First-principles data

r²SCAN+U gives Cs7Cu7O12(O2)2 in C2/m (temperature: 300) a maximum directional κ_L at 300 K from the r2SCAN+U phonon Boltzmann transport equation of 0.81 W/(m K), a r2SCAN+U BTE mean phonon thermal conductivity at 300 K neglecting phonon-isotope scattering of 0.68 W/(m K), a MFP above which phonons contribute half of κ_L at 300 K from the Boltzmann transport equation with r²SCAN+U of 12.8 nm, a BTE-calculated LTC along the a axis at 300 K using r2SCAN+U of 0.74 W/(m K) and a b-axis lattice thermal conductivity κ_l at T = 300 K from Boltzmann transport theory at the r²SCAN+U level of 0.70 W/(m K).

r²SCAN+U predicts that BaV2Si4O12 in C2/m (temperature: 300) (remark: without scattering by spins) has a maximum directional κ_L at 300 K from the r2SCAN+U phonon Boltzmann transport equation of 7.96 W/(m K), a r2SCAN+U BTE mean phonon thermal conductivity at 300 K neglecting phonon-isotope scattering of 5.86 W/(m K), a BTE-calculated LTC along the a axis at 300 K using r2SCAN+U of 7.18 W/(m K), a b-axis lattice thermal conductivity κ_l at T = 300 K from Boltzmann transport theory at the r²SCAN+U level of 7.96 W/(m K) and a r²SCAN+U Boltzmann transport lattice thermal conductivity κ_lat along [001] at 300 K of 2.46 W/(m K).